DFT results

Formula & Space group & System & Theory & Result \\
\hline
Zn2Mg2SeTe3 & R3m & uniaxially strained by +1% along [11-20] & HSE06 & mean lateral strain ε_lat -0.299 % \\
intermetallic Cr3Mn2 & I4/mmm & (112) slab & r2SCAN+rVV10 & surface energy γ 2.63 J/m2 \\